First-principles data

crystal, symmetry, case, method, result
MoY6Sb2, P-62m, "(10-10) face, 7.0-Å-thick slab", PBEsol+DMFT, Sommerfeld parameter γ 10.062 mJ/(mol K²)
Zn11Nd3, Immm, -, DFT-r2SCAN, ΔE_hull 11 meV per atom; DOS at the Fermi level 0.46 per eV per atom; Sommerfeld parameter γ from the bare DOS at EF 15.1 mJ/(mol K²); crystal density 7.41 g/cm³
SnAlAu2, R-3m, -, DFT-r2SCAN, ΔE_hull 106 meV per atom; cohesive energy 3.59 eV atom⁻¹; DOS at the Fermi level 0.32 per eV per atom; Sommerfeld parameter γ from the bare DOS at EF 3.08 mJ/(mol K²); crystal density 11.44 g/cm³; formation energy per atom including spin-orbit coupling -0.164 eV atom⁻¹
Ga2Co5Ti, I4/mmm, -, DFT-r2SCAN, ΔE_hull 97 meV per atom; cohesive energy 4.45 eV atom⁻¹; DOS at the Fermi level 0.38 per eV per atom; Sommerfeld parameter γ from the bare DOS at EF 7.20 mJ/(mol K²); crystal density 8.35 g/cm³
MnMg3Te4, P-4m2, -, r2SCAN+rVV10, isochoric molar heat capacity at 50 K 78.4 J/(mol K); isochoric molar heat capacity at 100 K 132.8 J/(mol K); isochoric molar heat capacity at 200 K 176.0 J/(mol K); isochoric molar heat capacity at 298 K 188.0 J/(mol K); isochoric molar heat capacity at 600 K 196.8 J/(mol K); isochoric molar heat capacity at 1000 K 198.4 J/(mol K)
Zn7TiZr4, P-1, -, DFT-r2SCAN, ΔE_hull 106 meV per atom; cohesive energy 3.38 eV atom⁻¹; DOS at the Fermi level 0.56 per eV per atom; Sommerfeld parameter γ from the bare DOS at EF 15.8 mJ/(mol K²); crystal density 6.91 g/cm³
Hf2Y2O7, C2/m, -, DFT-PBEsol, lowest zone-center optical phonon frequency (negative if imaginary) 62.55 cm-1; αV/3 (300 K) 0.667 10⁻⁶/K; Grüneisen γ(300 K) 0.094; heat capacity at 300 K under constant pressure 216.1 J/(mol K); S_298.15 243.1 J/(mol K)
Au2HgF8, P4/mcc, -, DFT-r2SCAN, isochoric molar heat capacity at 50 K 75 J/(mol K); isochoric molar heat capacity at 100 K 136 J/(mol K); isochoric molar heat capacity at 200 K 202 J/(mol K); isochoric molar heat capacity at 298 K 232 J/(mol K); isochoric molar heat capacity at 600 K 262 J/(mol K); isochoric molar heat capacity at 1000 K 270 J/(mol K)